At the r²SCAN level, CaLaH4F (R3m) shows a conventional cell volume (hexagonal axes, 21 atoms) of 259.8 Å³ and a volume per atom of 12.37 Å³.